DFT results

- β-MgMoO4 (C2/m): r²SCAN binding energy E$_b$ of the Frohlich hole polaron 343 meV, Fröhlich polaron binding energy E$_p$ (electron) 349 meV
- Lu4Zr3O12 (P1): r²SCAN binding energy E$_b$ of the Frohlich hole polaron 567 meV, Fröhlich polaron binding energy E$_p$ (electron) 417 meV